Crystal & Symmetry & Case & Functional & Result \\
\hline
Pd3Se & Cmcm & - & r2SCAN & plasma energy 2.90 eV; root mean square (RMS) electron velocity on the Fermi surface 4.65 ×10⁵ m/s; resistivity–mean free path product (ρλ) 29.2 ×10⁻¹⁶ Ω m²; min. plasma freq. 2.36 eV; ħω_p (max) 3.70 eV; ρλ along the most favorable axis 19.1 ×10⁻¹⁶ Ω m² \\
M-yttrium tantalate & C2/c & at a temperature of 600 K & r2SCAN & lattice contribution to the thermal conductivity along a within one grain of size 100 nm 2.9 W/mK; single-grain lattice thermal conductivity κ_l (b axis, 100 nm grain) 2.1 W/mK; grain-interior phonon thermal conductivity parallel to c at 100 nm grain size 3.0 W/mK \\
SrNiSi & P2_1/c & - & r2SCAN & volume-normalized absorption cross section of a small nanosphere in water (400–700 nm) 24 μm²/μm³; volume-normalized absorption cross section of a small nanosphere in water (700–1350 nm) 6.9 μm²/μm³ \\
TiCoPtCu & Pmmm & - & r2SCAN & bulk modulus 176 GPa \\
AlAsTe & P2_13 & - & r2SCAN & r2SCAN E_g w/o SOC 0.68 eV \\
Fm-3m KBr(110) on F-43m GaP(110) & - & - & r2SCAN+rVV10 & interfacial work of separation 0.318 J m⁻²; shortest nearest-neighbor distance across the interface 2.55 Å; interface dipole (ID) -2.14 eV \\
Rh5Zn4Al & P4/mmm & - & r2SCAN & volume-normalized absorption cross section of a small nanosphere in water (400–700 nm) 20 μm²/μm³; volume-normalized absorption cross section of a small nanosphere in water (700–1350 nm) 7.6 μm²/μm³ \\
Tl3AgTe2 & P2_1/c & - & r2SCAN+rVV10 & electron band mass 0.20 m_e \\